1. Y3Se3S (I4132): r2SCAN absolute reflectance anisotropy between polarizations at 633 nm 0 points, average interband ε2 from 800 to 2500 nm 5.0, average C_abs/V of a small sphere in water (λ = 700–1350 nm) 18.4 μm² per μm³, average C_abs/V of a small sphere in water (λ = 400–700 nm) 4.1 μm² per μm³
2. tetragonal AlSb2O6 (P4_2/mnm, tetragonal): r2SCAN absolute reflectance anisotropy between polarizations at 633 nm 0 points, average interband ε2 from 800 to 2500 nm 1.0, average C_abs/V of a small sphere in water (λ = 700–1350 nm) 24.3 μm² per μm³, average C_abs/V of a small sphere in water (λ = 400–700 nm) 1.4 μm² per μm³